triclinic Sc₃Ga₅O₁₂ (P1̄)
functional: DFT-HSE06
calculated minimum direct band gap: 5.09 eV
calculated SOC-corrected band gap: 5.09 eV

rhombohedral tantalum ditelluride (R3m)
functional: DFT-HSE06
calculated minimum direct band gap: 0.36 eV

CsNaVSe3 (Cmcm)
functional: DFT-HSE06
calculated minimum direct band gap: 1.50 eV

triclinic C₁₈H₂₀N₈NiO₂ (P1̄)
functional: DFT-HSE06
calculated minimum direct band gap: 3.73 eV
calculated SOC-corrected band gap: 3.59 eV

orthorhombic Ti₂ON₂ (Ibca)
functional: r2SCANh
calculated minimum direct band gap: 1.73 eV
D_calc: 4.48 g cm⁻³
E_hull (compound itself excluded from the hull): 65 meV/atom

monoclinic InRuO₄ (P2₁/c)
functional: DFT-HSE06
calculated minimum direct band gap: 1.90 eV

Ba3Zn5Sc2O11 (F-43m)
functional: DFT-r2SCAN
calculated minimum direct band gap: 3.04 eV

orthorhombic Sm₂WN₄ (Fddd)
functional: DFT-HSE06
remark: 4f levels left out
calculated minimum direct band gap: 2.22 eV

monoclinic CuCr(PO₄)₂ (P2₁/m)
functional: r2SCAN+U
calculated minimum direct band gap: 0.48 eV

monoclinic Tl₂Cu₃RuF₁₂ (C2/m)
functional: DFT-HSE06
calculated minimum direct band gap: 2.56 eV

monoclinic Mn₂Ti₃O₈ (C2/m)
functional: DFT-HSE06
calculated minimum direct band gap: 2.97 eV

triclinic C₁₃H₁₆O₂ (P1̄)
functional: r2SCAN+rVV10
calculated minimum direct band gap: 2.88 eV